Simulation summary

- Co3Al (Fm-3m, cubic): PBEsol volume of the unit cell 175.5 Å³, number of formula units Z 4, volume per atom 10.97 Å³
- YMg2SbO6 (R3): PBEsol volume of the unit cell (hexagonal axes, 30 atoms) 350.8 Å³
- Sc8Ru2ZnCd (I4/mmm): PBEsol volume of the unit cell 483.4 Å³, number of atoms in the cell 24
- PdAlF7 (C2221, orthorhombic): r²SCAN volume of the unit cell (36 atoms) 403.6 Å³